crystal, symmetry, case, theory, remark, result
orthorhombic HfPd3In2, No. 65, -, r2SCAN meta-GGA, -, average net Bader charge per Hf atom 1.79 e; average net Bader charge per Pd atom -0.89 e; average net Bader charge per In atom 0.44 e
PdSiTe4, Cmc21, -, r²SCAN+rVV10, -, ε_2^inter(3 eV) 13; ε_2^inter(5 eV) 6.9
1T-TiSe2, P-3m1, dilute Zn solute, r²SCAN+rVV10, it replaces Ti, enthalpy of solution at saturation 1.52 eV; volume change 0.1 Å³ per solute atom
YO(OH), P21/m, electrons, HSE06 + spin-orbit coupling, -, thermoelectric power at 300 K and a carrier density of 1e+18 cm⁻³ -402 μV/K; thermoelectric power at 300 K and a carrier density of 1e+19 cm⁻³ -212 μV/K; thermoelectric power at 300 K and a carrier density of 1e+20 cm⁻³ -69 μV/K; thermoelectric power at 300 K and a carrier density of 1e+21 cm⁻³ -35 μV/K
Ba3RhNb4O15, P4/mbm, "double counting: following, bands: pbesol, kelvin: 600", "PBEsol+DMFT at 600 K, paramagnetic", -, "E_g (DMFT, paramagnetic) 0.0 eV; mass enhancement m*/m from DFT+DMFT 1.31; DMFT Sommerfeld coefficient C_el/T per formula unit 9.2 mJ/(mol K²); largest long-lived local moment along one axis in paramagnetic DMFT 0.26 Bohr magnetons; largest instantaneous local magnetic moment along one axis from DMFT 1.32 Bohr magnetons"
orthorhombic Pt5AuZn2, No. 55, -, r2SCAN meta-GGA, -, average net Bader charge per Pt atom -0.28 e; average net Bader charge per Au atom -0.19 e; average net Bader charge per Zn atom 0.80 e
Ti3BeP2, Pnma, -, r²SCAN+rVV10, -, magnetic moment per atom 0.00 μB per atom
rhombohedral Rb3Zn2F9, No. 167, -, r2SCAN meta-GGA, -, average net Bader charge per Rb atom 0.92 e; average net Bader charge per Zn atom 1.67 e; average net Bader charge per F atom -0.68 e
monoclinic double perovskite La2MgHfO6, -, -, r2SCAN meta-GGA, -, Mg quadrupolar coupling constant C_Q (absolute value) 0.764 MHz; max. NQR freq. (Mg) 0.207 MHz; main component V_zz of the EFG tensor at Hf -4.18 ×10²¹ V/m²; quadrupole asymmetry parameter for hafnium 0.92; Hf quadrupolar coupling constant C_Q (absolute value) 341 MHz; max. NQR freq. (Hf) 66.4 MHz
amorphous Si30.5B8.6O34.7N26.2, -, -, r²SCAN+rVV10, a learned potential made the glass, longitudinal elastic wave speed 7.97 km s⁻¹; transverse sound velocity v_t 4.57 km s⁻¹
rhombohedral BaNb2O3(PO4)2, No. 167, -, r²SCAN + spin-orbit coupling, -, magnitude of the valence-band spin splitting 0.00 meV; valence-band spin-splitting coefficient α 0.00 eV Å; SOC-induced conduction-band spin splitting 0.00 meV; linear spin-splitting coefficient of the conduction band 0.00 eV Å
monoclinic KGdSiTe4, No. 4, 155Gd Mössbauer spectrum, r²SCAN+rVV10, -, δ(Gd) relative to the SmPd3 source 0.59 mm/s; eQV_zz(Gd) -2.65 mm/s; main component V_zz of the EFG tensor at Gd -6.02 ×10²¹ V/m²; quadrupole asymmetry parameter for gadolinium 0.40
amorphous CuZr (atomic ratio Cu:Zr = 71:29), -, -, r2SCAN meta-GGA, a learned potential made the glass; this method failed its lab check, κ_e + κ_ph at 300 K 5.37 W/(m K); thermal conductivity due to electrons at 300 K 4.64 W/(m K); phononic thermal conductivity k_ph at 300 K 0.74 W/(m K)
tetragonal MgCd3Zr4Zn4, No. 107, -, DFT-LDA, doubtful: it includes the strain energy of another functional's geometry, ΔE_f -0.12 eV atom⁻¹
Ni6Co3S8, Imm2, -, r2SCAN meta-GGA, -, resistivity–mean free path product along the worst axis 25.0 ×10⁻¹⁶ Ω m²; current spin polarization 32 %
tetragonal ZnIn9Bi2, No. 123, -, r2SCAN meta-GGA, -, electronic density of states at the Fermi level N(E_F) 0.45 per eV per atom
NaCl-type MgSe, -, "zinc-for-magnesium substitution (Zn_Mg), under the most favorable growth conditions for the defect", r²SCAN with HSE06 band edges, -, formation energy (E_F = E_g/2) 0.77 eV
cubic CaAg3O4, No. 223, -, r2SCAN meta-GGA, -, orbital-resolved DOS at E_F for Ag 4d (eV⁻¹ per Ag atom) 0.37; orbital-resolved DOS at E_F for Ca 3d (eV⁻¹ per Ca atom) 0.009; orbital-resolved DOS at E_F for O 2p (eV⁻¹ per O atom) 0.37
tetragonal Ga2Te5, No. 87, +2.4% shear deformation between [001] and [110], r2SCAN meta-GGA, -, average nearest-neighbor distance 2.704 Å; shortest Ga–neighbor distance in the first coordination shell 2.646 Å; largest Ga–ligand distance in the first coordination shell 2.655 Å
Ba4Am3O10, I4/mmm, -, r2SCAN meta-GGA, -, V/N 17.6 Å^3/atom
trigonal InSiSe3, No. 162, free holes, HSE06 + spin-orbit coupling, -, largest ratio of power factor to scattering time at 300 K 18 ×10¹⁰ W/(m K² s); largest ratio of power factor to scattering time at 600 K 42 ×10¹⁰ W/(m K² s); largest ratio of power factor to scattering time at 900 K 59 ×10¹⁰ W/(m K² s)
Ti4Pd4Au, I4/mmm, -, r2SCAN meta-GGA, -, "normalized volume derivative of the magnetic moment, (V/M)(dM/dV) 3.03; K 164 GPa"
cubic zinc sulfide (110) covered by orthorhombic SrCaSn(100), -, -, r²SCAN+rVV10, -, interface separation energy 0.82 J/m2; closest atomic contact across the interface 2.69 Å; interface dipole -1.91 eV
K3CeAc2O6, C2/m, -, HSE06 hybrid DFT, -, largest sphere-integrated Ce moment magnitude 0.94 Bohr magnetons